First-principles data

Compound & Space group & Case & Functional & Remark & Result \\
\hline
CaEuPBr & #160 & - & r2SCAN+rVV10 & - & calculated band gap 0.00 eV \\
MgFeMoO4 & #44 & - & DFT-HSE06 & - & formation energy -2.06 eV per atom \\
Ba4Hg3Ga & #25 & - & r2SCAN+D3(BJ)-ATM & - & formation energy -0.51 eV per atom \\
CoFe4In3O12 & #194 & - & r2SCAN+U & - & formation energy -1.67 eV per atom \\
RhNi2Sn & P4/mmm & - & DFT-PBEsol & - & lowest optical phonon at the zone centre (negative if imaginary) 122.9 cm⁻¹ \\
Re4Fe2PtCo3 & #99 & - & DFT-PBEsol & doubtful & calculated band gap 0.00 eV \\
PdAuSn & #107 & with the lattice vectors of AgAuSn & optB88-vdW & doubtful & mean Fermi velocity 8.252 10⁵ m/s \\
MnCu7 & #225 & - & DFT-r2SCAN & - & log moment slope with log volume 0.37; hydrostatic bulk modulus 148 GPa \\